DFT results

Compound; Symmetry; Method; Result
CsScReIr4As2; P4/mmm; r2SCAN; "weighted surface energy γ̄ (Wulff shape) 0.66 J m⁻²; relative area of the most exposed facet family in the Wulff construction 56 %; equilibrium morphology flatness 3.33; particle elongation (Gibbs–Wulff construction) 1; sphericity of the Wulff shape 0.74; energy of formation for a particle 5 nanometres in size -0.311 eV/atom"
AgPdV2S4; P-3m1; r2SCAN; bulk modulus B 80 GPa
LiSiBO4; Pc; r2SCAN; bulk modulus B 99 GPa
Pd4AgZn5; P4/mmm; r2SCAN; "Pd 4d PDOS at EF (states/eV/Pd atom) 0.14; Ag 4d PDOS at EF (states/eV/Ag atom) 0.044; Zn 3d PDOS at EF (states/eV/Zn atom) 0.006"